At the DFT (PBEsol) level, Zn3Be2Se5 in R3m shows a volume of the unit cell (hexagonal axes, 30 atoms) of 604.9 Å³.